FeRu3 (space group #12) by r2SCAN meta-GGA (remark: not the ground state) -> conventional cell volume (8 atoms) 106.3 Å³